DFT results

Au$_{5}$Cu$_{2}$In in I4/mmm, tetragonal by r²SCAN → unscreened plasma energy of the conduction electrons 7.24 eV, localised surface plasmon Q factor (−ε$_{1}$/ε$_{2}$) for 633 nm light 1.8, total solar absorptance of an opaque surface 23 %, luminous transmittance T$_{lum}$ for a 10 nm thin film 41 %, hyperbolic bandwidth 0.00 eV, mean interband ε″ (800–2500 nm) 32
F$_{9}$Li$_{4}$Zn$_{2}$ in P-3c1, trigonal by r²SCAN → saturation magnetic polarisation J$_{s}$ 0.079 T, spin polarization at the Fermi level -100 %
FeCuSb in P4/nmm, neutral Cu vacancy, Cu-rich by r²SCAN → E$_{form}$ 0.27 eV
LaNiRuSi$_{2}$ in I-4m2, tetragonal by r²SCAN → reflectivity for light of wavelength 450 nm 42 %, reflectivity for light of wavelength 550 nm 45 %, reflectivity for light of wavelength 633 nm 45 %, reflectivity for light of wavelength 650 nm 45 %
F$_{7}$SiY in P2$_{1}$, monoclinic, free carriers (electrons) by HSE06 + SOC (remark: The electrons are so heavy that they may hop rather than move in bands, which the calculation assumes) → maximum S²σ/τ at room temperature 7.8 ×10¹⁰ W/(m K² s), maximum S²σ/τ at 600 K 9.4 ×10¹⁰ W/(m K² s), maximum S²σ/τ at 900 K 8.3 ×10¹⁰ W/(m K² s)
C$_{10}$H$_{6}$Cl$_{4}$GaNSe$_{2}$ in P-1, triclinic by HSE06 → theoretical min. direct gap 1.84 eV, theoretical band gap with SOC 1.73 eV
Bi$_{2}$ClO$_{4}$Tm in P4/mmm, tetragonal by HSE06 → electronic part of the relative permittivity (ε$_{el}$) 4.83, optical refractive index 2.20, birefringence Δn 0.137, normal-incidence reflectivity from ε$_{∞}$ 0.140, electronic polarizability 17.6 Å³ per formula unit
P4mm PbTiO$_{3}$(100) grown on P6$_{3}$/mmc WS$_{2}$(0001) by r²SCAN+rVV10 → separation work 0.50 J/m², shortest distance across the interface 2.85 angstrom, interfacial dipole 0.29 eV
Hg$_{2}$O$_{4}$S in P2/c, monoclinic by r²SCAN+rVV10 → modulus of elasticity in shear 16.2 GPa, Young's modulus 43.8 GPa, Poisson's ratio (μ) 0.35, D$_{calc}$ 7.20 g/cc, bulk modulus −V(∂P/∂V) 44.6 GPa, universal anisotropy index A^U 2.2
Ag$_{3}$Ba$_{2}$Sn$_{6}$ in P-62m, hexagonal by r²SCAN → imaginary part of the interband dielectric function at 3 eV 15, imaginary part of the interband dielectric function at 5 eV 4.0
Pb$_{2}$Rh$_{6}$SnTi$_{3}$ in Immm, orthorhombic by GGA-PBEsol → softest optical mode frequency at q = 0 (negative if unstable) 75.02 cm-1
Ca$_{2}$Sc$_{3}$Sn$_{4}$ in P2$_{1}$/c, monoclinic by r²SCAN → saturation magnetic polarisation J$_{s}$ 0.046 T, spin polarization at the Fermi level 34 %
ordered Ta$_{0.5}$Nb$_{2.5}$Rh in P-4m2, tetragonal by r²SCAN → electronic DOS at the Fermi energy 0.51 per eV per atom
BiCuMo$_{2}$O$_{8}$ in P1, triclinic by r²SCAN + SOC (remark: The undoped crystal's own electrons and holes change the coefficient by 10 μV/K or more up to 10¹⁸ per cm³ at 600 K and up to 10²⁰ at 900 K, and the second set's often at heavier doping and lower temperature too. Those values, of which some even have their sign reversed, hang on the gap, and on giving electrons and holes the same relaxation time. r2SCAN usually makes a gap too narrow. HSE06 gives these bands a gap of 1.65 eV; The holes are so heavy that they may hop rather than move in bands, which the calculation assumes) → Seebeck coefficient along the most conductive principal axis at 600 K without doping -466 μV/K, Seebeck coefficient along the most conductive principal axis at 900 K without doping -357 μV/K, Seebeck coefficient α without doping (second most conductive axis, T = 600 K) -637 μV/K, Seebeck coefficient α without doping (second most conductive axis, T = 900 K) -448 μV/K, S (undoped, third-best conducting axis, 600 K) -274 μV/K, S (undoped, third-best conducting axis, 900 K) -179 μV/K
stannite Cu$_{2}$MgS$_{4}$Sn, tin-on-magnesium antisite, at the defect's most favorable μ limit by r²SCAN with HSE06 band edges (remark: further charges may be stable) → defect formation energy E^f for a mid-gap Fermi level 0.99 eV
Cd(0001) contact to 1L PdSe$_{2}$ by r²SCAN+rVV10 → unrelaxed W$_{sep}$ 0.509 J/m², sheet-to-surface distance 2.93 angstrom, WF of the contact 3.89 eV, shift of the vacuum level caused by the 2D overlayer 0.493 eV